formula  space group  system  theory  remark  result  experiment
Cs5SbS4F2  Amm2, orthorhombic  -  r²SCAN+rVV10  -  effective mass of electrons along the crystallographic a axis 0.68 m₀; electron mass parallel to the c-axis 1.2 m₀; electron effective mass along [010] 1.7 m₀  -
Al2Au2Ba3  Immm, orthorhombic  -  DFT-r2SCAN  -  modulus of rigidity 9.2 GPa; modulus of elasticity 25.5 GPa; lateral contraction ratio ν 0.38; ρ_calc 6.28 g/cc; bulk modulus 35.3 GPa; universal anisotropy index (5G_V/GR + KV/KR − 6) 1.7  -
Fe2YC2  Fddd, orthorhombic  -  DFT-r2SCAN  -  ΔEf -0.13 eV atom⁻¹  -
In4RhNiSc2  Amm2, orthorhombic  -  DFT-r2SCAN  -  unscreened intraband plasma energy 3.85 eV; unscreened plasma energy (minimum over polarisation directions) 3.33 eV; lowest-energy plasmon 12.62 eV; absorptance averaged over the solar spectrum in the opaque limit 44 %; fraction of daylight transmitted by a 10-nm-thick film 26 %; hyperbolic window width 0.00 eV  -
MnCuSb  F-43m  -  DFT-r2SCAN  -  mean on-site interatomic force constant (IFC) for Mn 63 N/m; mean on-site interatomic force constant (IFC) for Cu 103 N/m; mean on-site interatomic force constant (IFC) for Sb 126 N/m  -
HfRhCuZn  I-4m2  -  DFT-HSE06  without LO-TO splitting  highest Γ-point phonon frequency 199 cm⁻¹  -
CeSrH4  P4/mmm, tetragonal  -  DFT-PBEsol  -  incompressibility 49 GPa  -
(100) pyrochlore iridate Y2Ir2O7 surface  -  half a layer of Y2Ir2 termination above O  DFT-r2SCAN  -  local magnetic moment of the topmost Ir atoms 0.34 μ_B  -
amorphous Al80Mg14Ta6 oxide  -  -  r²SCAN+rVV10  a learned potential made the glass  κ_min (Cahill-Pohl, 300 K) 1.3 W m⁻¹ K⁻¹; Cahill minimum lattice thermal conductivity κ_min at high temperature 1.7 W m⁻¹ K⁻¹; longitudinal sound velocity 7.05 km s⁻¹; shear-wave velocity VS 3.87 km s⁻¹  -
YSc2Ge  P21/m  -  DFT-r2SCAN  -  ρ_calc 4.39 g/cc; E_compound − E_competing phases 34 meV atom⁻¹; cohesive energy of the solid 4.62 eV atom⁻¹; total DOS at the Fermi energy 0.65 per eV per atom  -
Sn3AgHf5  P63/mcm, hexagonal  -  DFT-r2SCAN  -  reflectance at 450 nm 46 %; reflectance at 550 nm 48 %; reflectance at 633 nm 51 %; reflectance at 650 nm 52 %  -
orthorhombic zinc silicon nitride  Pna21, orthorhombic  C dopant on a N site, site 4a at 0.11 0.15 0.41  DFT-HSE06  -  full width at half maximum of the emission band at 300 K for electron capture at charge 0 0.57 eV  -
(110) Na2KP surface  Fm-3m, cubic  5.1 Å film  DFT-r2SCAN  -  surface EA 1.87 eV  -
PaLiK2Te4  P2/m, monoclinic  -  r²SCAN+rVV10  -  distance to the convex hull 31 meV atom⁻¹; cohesive energy of the solid 3.70 eV atom⁻¹; ρ_calc 5.01 g/cc; formation enthalpy with spin-orbit coupling -1.169 eV atom⁻¹  -
cadmium silicon phosphide (CdSiP2)  I-42d, tetragonal  temperature: 300, grain: 1  DFT-r2SCAN  -  max. principal κL (300 K, BTE, r2SCAN) 13.37 W m⁻¹ K⁻¹; average lattice thermal conductivity κL at 300 K without isotope scattering (Boltzmann transport equation, r2SCAN) 13.33 W m⁻¹ K⁻¹; 4-phonon to total scattering rate ratio for heat-carrying modes (phonon BTE, r2SCAN, 300 K) 10.1 %; r2SCAN BTE mean free path Λ50 at 50% thermal conductivity accumulation at 300 K 401.4 nm; r2SCAN phonon thermal conductivity in the a direction at 300 K from Boltzmann transport theory 13.37 W m⁻¹ K⁻¹; b-axis κl at T = 300 K obtained by solving the BTE with the r²SCAN functional 13.37 W m⁻¹ K⁻¹  thermal conductivity = 13.6 W/(m K) (chalcopyrite, single crystal)
AlGaZnO4  Imma, orthorhombic  interstitial H  r²SCAN with HSE06 band edges  -  transition level ε(-/+) measured from the VBM 4.29 eV; transition level ε(-/+) measured down from the CBM 0.80 eV  -